{"formula": "FeV6Sb3O24", "sg": "No. 146", "xc": "r2SCAN+U", "per-atom electron population of the occupied Sb(5p) states": 1.0, "Sb 5p-band center vs. VBM (occupied states) [eV]": -4.90, "per-atom electron population of the occupied O(2p) states": 4.9, "O 2p-band center vs. VBM (occupied states) [eV]": -2.10}
{"formula": "Sc5Pd6Al", "sg": "No. 71", "xc": "r2SCAN", "per-atom electron population of the occupied Sc(3d) states": 1.7, "occupied Sc 3d band center relative to the Fermi level [eV]": -2.55, "per-atom electron population of the occupied Pd(4d) states": 9.3, "occupied Pd 4d band center relative to the Fermi level [eV]": -3.74, "per-atom electron population of the occupied Al(3p) states": 2.5, "occupied Al 3p band center relative to the Fermi level [eV]": -3.16}
{"formula": "ScPtAl2", "sg": "No. 63", "xc": "r2SCAN", "per-atom electron population of the occupied Sc(3d) states": 1.8, "occupied Sc 3d band center relative to the Fermi level [eV]": -2.05, "per-atom electron population of the occupied Pt(5d) states": 9.0, "occupied Pt 5d band center relative to the Fermi level [eV]": -4.28, "per-atom electron population of the occupied Al(3p) states": 2.4, "occupied Al 3p band center relative to the Fermi level [eV]": -3.32}
{"formula": "Sc6Mg2CS", "sg": "No. 225", "xc": "r2SCAN", "per-atom electron population of the occupied Sc(3d) states": 1.9, "occupied Sc 3d band center relative to the Fermi level [eV]": -1.36, "per-atom electron population of the occupied C(2p) states": 3.5, "occupied C 2p band center relative to the Fermi level [eV]": -2.92, "per-atom electron population of the occupied S(3p) states": 4.7, "occupied S 3p band center relative to the Fermi level [eV]": -5.52}
{"formula": "AgZn2Ga8", "sg": "No. 12", "xc": "r2SCAN", "per-atom electron population of the occupied Ga(4p) states": 2.1, "occupied Ga 4p band center relative to the Fermi level [eV]": -3.84}
{"formula": "BaAu2InS4", "sg": "I222", "xc": "r2SCAN+rVV10", "per-atom electron population of the occupied Ba(5p) states": 6.0, "occupied Ba 5p band center relative to the Fermi level [eV]": -12.26, "per-atom electron population of the occupied Au(5d) states": 9.5, "occupied Au 5d band center relative to the Fermi level [eV]": -3.63, "per-atom electron population of the occupied In(5s) states": 1.0, "occupied In 5s band center relative to the Fermi level [eV]": -6.74}
{"formula": "K2ReCl4F2", "sg": "No. 139", "xc": "r2SCAN+rVV10", "per-atom electron population of the occupied K(3p) states": 6.0, "K 3p-band center vs. VBM (occupied states) [eV]": -13.04, "per-atom electron population of the occupied Re(5d) states": 4.7, "Re 5d-band center vs. VBM (occupied states) [eV]": -3.42, "per-atom electron population of the occupied Cl(3p) states": 5.5, "Cl 3p-band center vs. VBM (occupied states) [eV]": -3.39}
{"formula": "Cs2Pm2US6", "sg": "No. 12", "xc": "r2SCAN+rVV10", "per-atom electron population of the occupied Cs(5p) states": 6.0, "Cs 5p-band center vs. VBM (occupied states) [eV]": -8.87, "per-atom electron population of the occupied Pm(5d) states": 1.8, "per-atom electron population of the occupied U(6d) states": 2.3, "per-atom electron population of the occupied U(5f) states": 2.9, "U 5f-band center vs. VBM (occupied states) [eV]": -0.72}
{"formula": "CaAuSi", "sg": "C2/m", "xc": "r2SCAN", "per-atom electron population of the occupied Au(5d) states": 9.7, "occupied Au 5d band center relative to the Fermi level [eV]": -5.09, "per-atom electron population of the occupied Si(3p) states": 3.4, "occupied Si 3p band center relative to the Fermi level [eV]": -3.14}
{"formula": "Ti6IrGe2", "sg": "No. 189", "xc": "r2SCAN", "per-atom electron population of the occupied Ti(3d) states": 2.9, "occupied Ti 3d band center relative to the Fermi level [eV]": -1.50, "per-atom electron population of the occupied Ir(5d) states": 7.9, "occupied Ir 5d band center relative to the Fermi level [eV]": -3.64, "per-atom electron population of the occupied Ge(4s) states": 1.4, "occupied Ge 4s band center relative to the Fermi level [eV]": -9.00}
{"formula": "Cu4Au4Zn3", "sg": "Immm", "xc": "r2SCAN", "per-atom electron population of the occupied Cu(3d) states": 9.8, "occupied Cu 3d band center relative to the Fermi level [eV]": -2.81, "per-atom electron population of the occupied Au(5d) states": 9.8, "occupied Au 5d band center relative to the Fermi level [eV]": -5.06, "per-atom electron population of the occupied Zn(3d) states": 10, "occupied Zn 3d band center relative to the Fermi level [eV]": -7.82}
{"formula": "Zr6InBi2", "sg": "No. 189", "xc": "r2SCAN", "per-atom electron population of the occupied Bi(6s) states": 1.6, "occupied Bi 6s band center relative to the Fermi level [eV]": -11.78, "per-atom electron population of the occupied Bi(6p) states": 3.6, "occupied Bi 6p band center relative to the Fermi level [eV]": -3.52}
{"formula": "Ce3Cu4Sn4", "sg": "No. 71", "xc": "r2SCAN", "per-atom electron population of the occupied Ce(5d) states": 2.3, "occupied Ce 5d band center relative to the Fermi level [eV]": -2.21, "per-atom electron population of the occupied Ce(4f) states": 1.1, "occupied Ce 4f band center relative to the Fermi level [eV]": -0.34, "per-atom electron population of the occupied Cu(3d) states": 9.7, "occupied Cu 3d band center relative to the Fermi level [eV]": -2.91}
{"formula": "Ba6N3Br2Cl", "sg": "No. 12", "xc": "r2SCAN+rVV10", "per-atom electron population of the occupied Cl(3p) states": 5.7, "Cl 3p-band center vs. VBM (occupied states) [eV]": -4.58}
{"formula": "MoO2Te", "sg": "No. 2", "xc": "r2SCAN+U", "per-atom electron population of the occupied Te(5p) states": 3.3, "occupied Te 5p band center relative to the Fermi level [eV]": -3.52}
{"formula": "Bi2NiMnO6", "sg": "No. 14", "xc": "r2SCAN+U", "per-atom electron population of the occupied Bi(6s) states": 1.8, "Bi 6s-band center vs. VBM (occupied states) [eV]": -8.64, "per-atom electron population of the occupied Bi(6p) states": 1.3, "Bi 6p-band center vs. VBM (occupied states) [eV]": -4.29, "per-atom electron population of the occupied Ni(3d) states": 8.2, "Ni 3d-band center vs. VBM (occupied states) [eV]": -3.43}
{"formula": "BaCaMgTe3", "sg": "Cmcm", "xc": "r2SCAN+rVV10", "per-atom electron population of the occupied Ba(5p) states": 6.0, "Ba 5p-band center vs. VBM (occupied states) [eV]": -13.10, "per-atom electron population of the occupied Te(5s) states": 1.9, "Te 5s-band center vs. VBM (occupied states) [eV]": -10.02, "per-atom electron population of the occupied Te(5p) states": 5.3, "Te 5p-band center vs. VBM (occupied states) [eV]": -1.58}
{"formula": "Cs4Np3O10", "sg": "No. 139", "xc": "r2SCAN+U", "per-atom electron population of the occupied Cs(5p) states": 5.9, "Cs 5p-band center vs. VBM (occupied states) [eV]": -8.13, "per-atom electron population of the occupied Np(6d) states": 1.6, "Np 6d-band center vs. VBM (occupied states) [eV]": -4.36, "per-atom electron population of the occupied Np(5f) states": 3.7, "Np 5f-band center vs. VBM (occupied states) [eV]": -2.37}
{"formula": "Ac6MgGe2S14", "sg": "No. 143", "xc": "r2SCAN+rVV10", "per-atom electron population of the occupied Ac(6d) states": 1.8, "per-atom electron population of the occupied Ac(5f) states": 0.5, "Ac 5f-band center vs. VBM (occupied states) [eV]": -2.51, "per-atom electron population of the occupied Ge(4s) states": 1.2, "Ge 4s-band center vs. VBM (occupied states) [eV]": -9.87, "per-atom electron population of the occupied Ge(4p) states": 2.2}
{"formula": "Th3Ni4Si4", "sg": "Immm", "xc": "r2SCAN", "per-atom electron population of the occupied Si(3p) states": 2.9, "occupied Si 3p band center relative to the Fermi level [eV]": -3.00}
{"formula": "CoPd2Al2", "sg": "No. 65", "xc": "r2SCAN", "per-atom electron population of the occupied Co(3d) states": 8.1, "occupied Co 3d band center relative to the Fermi level [eV]": -2.00, "per-atom electron population of the occupied Pd(4d) states": 9.4, "occupied Pd 4d band center relative to the Fermi level [eV]": -3.24, "per-atom electron population of the occupied Al(3p) states": 2.2, "occupied Al 3p band center relative to the Fermi level [eV]": -4.31}
{"formula": "CsIOF4", "sg": "Pnma", "xc": "r2SCAN", "per-atom electron population of the occupied F(2p) states": 5.6, "F 2p-band center vs. VBM (occupied states) [eV]": -2.52}
{"formula": "RbPO3", "sg": "No. 14", "xc": "r2SCAN", "per-atom electron population of the occupied Rb(4p) states": 6.0, "Rb 4p-band center vs. VBM (occupied states) [eV]": -7.94, "per-atom electron population of the occupied P(3p) states": 1.2, "P 3p-band center vs. VBM (occupied states) [eV]": -5.07, "per-atom electron population of the occupied O(2p) states": 5.0, "O 2p-band center vs. VBM (occupied states) [eV]": -2.28}
{"formula": "Sr3Au2Si4", "sg": "C2/m", "xc": "r2SCAN", "per-atom electron population of the occupied Au(5d) states": 9.7, "occupied Au 5d band center relative to the Fermi level [eV]": -5.31, "per-atom electron population of the occupied Si(3p) states": 3.5, "occupied Si 3p band center relative to the Fermi level [eV]": -2.82}
{"formula": "Y2Ni2Pt5Ga", "sg": "No. 127", "xc": "r2SCAN", "per-atom electron population of the occupied Y(4d) states": 2.1, "occupied Y 4d band center relative to the Fermi level [eV]": -3.34, "per-atom electron population of the occupied Ni(3d) states": 8.9, "occupied Ni 3d band center relative to the Fermi level [eV]": -1.71, "per-atom electron population of the occupied Pt(5d) states": 9.0, "occupied Pt 5d band center relative to the Fermi level [eV]": -3.50}
{"formula": "FrRb4Au5", "sg": "No. 123", "xc": "r2SCAN", "per-atom electron population of the occupied Rb(4p) states": 6.0, "Rb 4p-band center vs. VBM (occupied states) [eV]": -11.51, "per-atom electron population of the occupied Au(5d) states": 9.9, "Au 5d-band center vs. VBM (occupied states) [eV]": -2.66}
{"formula": "C2H12FFeN6O8S2", "sg": "No. 15", "xc": "r2SCAN+rVV10", "per-atom electron population of the occupied Fe(3d) states": 5.7, "Fe 3d-band center vs. VBM (occupied states) [eV]": -4.40, "per-atom electron population of the occupied C(2p) states": 1.8, "C 2p-band center vs. VBM (occupied states) [eV]": -5.93, "per-atom electron population of the occupied O(2p) states": 4.9, "O 2p-band center vs. VBM (occupied states) [eV]": -3.09}
{"formula": "Ti6CuGa5", "sg": "No. 65", "xc": "r2SCAN", "per-atom electron population of the occupied Ga(4p) states": 2.5, "occupied Ga 4p band center relative to the Fermi level [eV]": -3.13}
{"formula": "Sr5W2N7", "sg": "P-1", "xc": "r2SCAN", "per-atom electron population of the occupied W(5d) states": 3.7, "W 5d-band center vs. VBM (occupied states) [eV]": -4.18, "per-atom electron population of the occupied N(2p) states": 4.4, "N 2p-band center vs. VBM (occupied states) [eV]": -2.99}
{"formula": "PbYbF5", "sg": "No. 15", "xc": "r2SCAN", "per-atom electron population of the occupied Pb(6s) states": 1.8, "Pb 6s-band center vs. VBM (occupied states) [eV]": -4.49, "per-atom electron population of the occupied Pb(6p) states": 0.6, "Pb 6p-band center vs. VBM (occupied states) [eV]": -3.75, "per-atom electron population of the occupied Yb(5d) states": 1.0, "Yb 5d-band center vs. VBM (occupied states) [eV]": -3.98}
{"formula": "CuAu2GeSe4", "sg": "No. 82", "xc": "r2SCAN", "per-atom electron population of the occupied Cu(3d) states": 9.7, "occupied Cu 3d band center relative to the Fermi level [eV]": -2.28, "per-atom electron population of the occupied Au(5d) states": 9.6, "occupied Au 5d band center relative to the Fermi level [eV]": -3.58, "per-atom electron population of the occupied Ge(4s) states": 1.4, "occupied Ge 4s band center relative to the Fermi level [eV]": -9.67}
{"formula": "NiCu3", "sg": "I4/mmm", "xc": "r2SCAN", "per-atom electron population of the occupied Ni(3d) states": 9.0, "occupied Ni 3d band center relative to the Fermi level [eV]": -1.32, "per-atom electron population of the occupied Cu(3d) states": 9.8, "occupied Cu 3d band center relative to the Fermi level [eV]": -2.94}